Calculated properties

Compound	Space group	Method	Result	measured
W2Sc	Fd-3m	r2SCAN	E_above_hull 86 meV atom⁻¹; atomisation energy per atom 6.57 eV/atom; DOS at the Fermi level 1.03 per eV per atom; band value of the electronic specific heat coefficient 7.29 mJ/(mol K²); density 12.42 g/cm^3; SOC-corrected formation energy 0.100 eV/atom	-
BaGa2Sn3	P6/mmm	r2SCAN	E_above_hull 193 meV atom⁻¹; atomisation energy per atom 3.11 eV/atom; DOS at the Fermi level 0.42 per eV per atom; band value of the electronic specific heat coefficient 6.00 mJ/(mol K²); density 6.19 g/cm^3; SOC-corrected formation energy -0.191 eV/atom	-
Ga3Zn4PdCa2	P-4m2	r2SCAN	E_above_hull 52 meV atom⁻¹; atomisation energy per atom 2.70 eV/atom; DOS at the Fermi level 0.36 per eV per atom; band value of the electronic specific heat coefficient 8.5 mJ/(mol K²); density 5.82 g/cm^3	-
Zn2Au5	Ibam	r2SCAN	E_above_hull 19 meV atom⁻¹; atomisation energy per atom 3.01 eV/atom; DOS at the Fermi level 0.23 per eV per atom; band value of the electronic specific heat coefficient 3.78 mJ/(mol K²); density 15.73 g/cm^3; SOC-corrected formation energy -0.146 eV/atom	-
Al3Au4La2Ge	P-4m2	r2SCAN	E_above_hull 38 meV atom⁻¹; atomisation energy per atom 4.39 eV/atom; DOS at the Fermi level 0.51 per eV per atom; band value of the electronic specific heat coefficient 12.1 mJ/(mol K²); density 9.71 g/cm^3; SOC-corrected formation energy -0.801 eV/atom	-
Mg5Ag4Al4	I4/m	r2SCAN	E_above_hull 76 meV atom⁻¹; atomisation energy per atom 2.72 eV/atom; DOS at the Fermi level 0.32 per eV per atom; band value of the electronic specific heat coefficient 9.8 mJ/(mol K²); density 4.49 g/cm^3	-
Fe6HoGe6	Cmcm	r2SCAN	E_above_hull 0.0 meV atom⁻¹; DOS at the Fermi level 0.35 per eV per atom; band value of the electronic specific heat coefficient 10.8 mJ/(mol K²); density 8.42 g/cm^3; net magnetic moment excluding 4f moments 0.00 μB per formula unit	-
ScAuZn3	Imm2	r2SCAN	E_above_hull 68 meV atom⁻¹; atomisation energy per atom 2.74 eV/atom; DOS at the Fermi level 0.35 per eV per atom; band value of the electronic specific heat coefficient 4.10 mJ/(mol K²); density 8.82 g/cm^3; SOC-corrected formation energy -0.385 eV/atom	-
Rh3Th7	P63mc	r2SCAN	E_above_hull 0.0 meV atom⁻¹; atomisation energy per atom 6.40 eV/atom; DOS at the Fermi level 1.05 per eV per atom; band value of the electronic specific heat coefficient 24.6 mJ/(mol K²); density 11.76 g/cm^3; SOC-corrected formation energy -0.620 eV/atom	density = 11.71 g/cm³ (D10_2, X-ray diffraction), formation enthalpy = -757.3 kJ/mol, or -0.7849 eV/atom (hexagonal, 298 K)
La3PdAg3	Imm2	r2SCAN	E_above_hull 46 meV atom⁻¹; atomisation energy per atom 3.90 eV/atom; DOS at the Fermi level 0.85 per eV per atom; band value of the electronic specific heat coefficient 14.07 mJ/(mol K²); density 7.51 g/cm^3	-
AgPd5Y2	Pbam	r2SCAN	E_above_hull 0.0 meV atom⁻¹; atomisation energy per atom 4.78 eV/atom; DOS at the Fermi level 0.18 per eV per atom; band value of the electronic specific heat coefficient 3.28 mJ/(mol K²); density 9.72 g/cm^3	-
RuY3	Cmcm	r2SCAN	E_above_hull 26 meV atom⁻¹; atomisation energy per atom 4.93 eV/atom; DOS at the Fermi level 0.94 per eV per atom; band value of the electronic specific heat coefficient 8.84 mJ/(mol K²); density 5.67 g/cm^3	-
AlCo4Ti3	P4/mmm	r2SCAN	E_above_hull 17 meV atom⁻¹; atomisation energy per atom 5.06 eV/atom; DOS at the Fermi level 0.38 per eV per atom; band value of the electronic specific heat coefficient 7.20 mJ/(mol K²); density 6.56 g/cm^3	-
SrNiGeSi2	I4mm	r2SCAN	E_above_hull 58 meV atom⁻¹; atomisation energy per atom 4.38 eV/atom; DOS at the Fermi level 0.32 per eV per atom; band value of the electronic specific heat coefficient 3.75 mJ/(mol K²); density 5.17 g/cm^3	-
IrNaKBr6	P312	r²SCAN+rVV10	E_above_hull 90 meV atom⁻¹; atomisation energy per atom 3.00 eV/atom; DOS at the Fermi level 0.51 per eV per atom; band value of the electronic specific heat coefficient 10.80 mJ/(mol K²); density 4.26 g/cm^3; SOC-corrected formation energy -0.956 eV/atom	-
InScLa6	P4/mmm	r2SCAN	E_above_hull 40 meV atom⁻¹; atomisation energy per atom 3.91 eV/atom; DOS at the Fermi level 1.11 per eV per atom; band value of the electronic specific heat coefficient 20.88 mJ/(mol K²); density 6.10 g/cm^3	-